DFT results

r²SCAN predicts that orthorhombic calcium hafnium oxide (Ca2HfO4) [Pbam, orthorhombic] has an electron Frohlich coupling of 2.54, an electron polaron binding of 182 meV, an electron polaron mass of 1.2 m_e, a hole Frohlich coupling of 5.12, a hole polaron binding of 385 meV and a mean longitudinal polar phonon of 69 meV.
r²SCAN predicts that tetragonal strontium copper oxide (SrCu2O4) [I4_1/a, tetragonal] has an electron Frohlich coupling of 1.82, an electron polaron binding of 77 meV, an electron polaron mass of 8.1 m_e and a mean longitudinal polar phonon of 41 meV.
r²SCAN predicts that tetragonal Ag2AlBO4 [I-4, tetragonal] has an electron Frohlich coupling of 1.49, an electron polaron binding of 86 meV, an electron polaron mass of 0.53 m_e and a mean longitudinal polar phonon of 57 meV.
r²SCAN gives rhombohedral magnesium aluminum oxide (MgAl10O16) [R3m, rhombohedral] an electron Frohlich coupling of 1.65, an electron polaron binding of 169 meV, an electron polaron mass of 0.56 m_e, a hole Frohlich coupling of 6.01 and a mean longitudinal polar phonon of 100 meV.
r²SCAN gives trigonal strontium calcium zinc fluoride (SrCaZnF6) [P-31c, trigonal] an electron Frohlich coupling of 5.17, an electron polaron binding of 220 meV, an electron polaron mass of 2.4 m_e and a mean longitudinal polar phonon of 39 meV.
r²SCAN gives AlF3 [Pm-3m] an electron Frohlich coupling of 3.21, an electron polaron binding of 269 meV, an electron polaron mass of 1.1 m_e, a hole Frohlich coupling of 7.89 and a mean longitudinal polar phonon of 80 meV.
r²SCAN predicts that cubic Sr6GeO8 [Fm-3m, cubic] has an electron Frohlich coupling of 2.13, an electron polaron binding of 131 meV, an electron polaron mass of 0.61 m_e, a hole Frohlich coupling of 4.67 and a hole polaron binding of 298 meV.
r²SCAN predicts that Ba3WO6 [R-3] has an electron Frohlich coupling of 3.21, an electron polaron binding of 205 meV, an electron polaron mass of 2.2 m_e and a mean longitudinal polar phonon of 61 meV.
r²SCAN gives hexagonal Na3P [P63/mmc] an electron Frohlich coupling of 0.606, an electron polaron binding of 18 meV, an electron polaron mass of 0.16 m_e, a hole Frohlich coupling of 2.17, a hole polaron binding of 66 meV and a hole polaron mass of 4.5 m_e.
r²SCAN+rVV10 and r²SCAN predicts that tetragonal zinc gallium aluminum telluride (ZnGaAlTe4) [I-4, tetragonal] has an electron Frohlich coupling of 0.394, an electron polaron binding of 11 meV, an electron polaron mass of 0.41 m_e, a hole Frohlich coupling of 0.508 and a hole polaron binding of 14 meV.
r²SCAN predicts that rhombohedral rhodium trifluoride [R-3c, rhombohedral] has an electron Frohlich coupling of 0.923, an electron polaron binding of 69 meV, an electron polaron mass of 3.8 m_e, a hole Frohlich coupling of 0.838, a hole polaron binding of 63 meV and a hole polaron mass of 3.5 m_e.
r²SCAN+rVV10 and r²SCAN predicts that Cu2In2Te3S [C2] has an electron Frohlich coupling of 0.107, an electron polaron binding of 2.5 meV, an electron polaron mass of 0.066 m_e, a hole Frohlich coupling of 0.346, a hole polaron binding of 8.0 meV and a hole polaron mass of 0.62 m_e.